CaCuO(AsO4) (P212121) / r²SCAN / Vzz at the Ca nucleus -2.53 ×10²¹ V/m² / quadrupole asymmetry parameter for calcium 0.49 / Ca quadrupolar coupling magnitude 2.50 MHz / highest-frequency Ca NQR line 0.522 MHz / Vzz at the Cu nucleus -18.9 ×10²¹ V/m² / quadrupole asymmetry parameter for copper 0.22
Sc6BiAs2Te3 (C2/m) / r²SCAN / Vzz at the Bi nucleus 7.24 ×10²¹ V/m² / quadrupole asymmetry parameter for bismuth 0.08 / Bi quadrupolar coupling magnitude 73.8 MHz / highest-frequency Bi NQR line 12.3 MHz / Vzz at the As nucleus -1.44 ×10²¹ V/m² / quadrupole asymmetry parameter for arsenic 0.03
K4P2O7 (P63/mmc) / r²SCAN / Vzz at the P nucleus 7.46 ×10²¹ V/m² / quadrupole asymmetry parameter for phosphorus 0.00
CaMoSiO5 (C2/c) / r²SCAN+U / Vzz at the Ca nucleus 5.61 ×10²¹ V/m² / quadrupole asymmetry parameter for calcium 0.43 / Ca quadrupolar coupling magnitude 5.53 MHz / highest-frequency Ca NQR line 1.16 MHz / Vzz at the Mo nucleus 12.7 ×10²¹ V/m² / quadrupole asymmetry parameter for molybdenum 0.56
Sr2Pt6GeAs (C2/m) / r²SCAN / Vzz at the Sr nucleus 1.42 ×10²¹ V/m² / quadrupole asymmetry parameter for strontium 0.31 / Sr quadrupolar coupling magnitude 10.5 MHz / highest-frequency Sr NQR line 1.73 MHz / Vzz at the Ge nucleus -8.84 ×10²¹ V/m² / quadrupole asymmetry parameter for germanium 0.12
Y3Zn4Ga4 (Immm) / r²SCAN / Vzz at the Zn nucleus -2.45 ×10²¹ V/m² / quadrupole asymmetry parameter for zinc 0.25 / Zn quadrupolar coupling magnitude 7.24 MHz / highest-frequency Zn NQR line 2.14 MHz
Zr6Rh5Cu (Immm) / r²SCAN / Vzz at the Cu nucleus 0.20 ×10²¹ V/m² / quadrupole asymmetry parameter for copper 0.72 / Cu quadrupolar coupling magnitude 1.08 MHz / highest-frequency Cu NQR line 0.587 MHz
Fe2CoPdPt4 (P4mm) / r²SCAN / Vzz at the Co nucleus -5.99 ×10²¹ V/m² / quadrupole asymmetry parameter for cobalt 0.00 / Co quadrupolar coupling magnitude 60.8 MHz / highest-frequency Co NQR line 13.0 MHz / Vzz at the Pd nucleus -0.51 ×10²¹ V/m² / quadrupole asymmetry parameter for palladium 0.00
AgCuIrO4 (Imma) / r²SCAN+U / Vzz at the Ag nucleus -4.21 ×10²¹ V/m² / quadrupole asymmetry parameter for silver 0.91 / Vzz at the Cu nucleus -10.4 ×10²¹ V/m² / quadrupole asymmetry parameter for copper 0.32 / Cu quadrupolar coupling magnitude 55.5 MHz / highest-frequency Cu NQR line 28.2 MHz
Cs3I2F (Cmcm) / r²SCAN+rVV10 / Vzz at the F nucleus -0.129 ×10²¹ V/m² / quadrupole asymmetry parameter for fluorine 0.92
LaZnSbO (R-3m) / r²SCAN / Vzz at the O nucleus -2.16 ×10²¹ V/m² / quadrupole asymmetry parameter for oxygen 0.00 / O quadrupolar coupling magnitude 1.34 MHz / highest-frequency O NQR line 0.402 MHz
KCa(NH2)3 (P21/c) / r²SCAN / Vzz at the K nucleus -2.03 ×10²¹ V/m² / quadrupole asymmetry parameter for potassium 0.68 / K quadrupolar coupling magnitude 2.96 MHz / highest-frequency K NQR line 1.59 MHz / Vzz at the Ca nucleus -2.44 ×10²¹ V/m² / quadrupole asymmetry parameter for calcium 0.41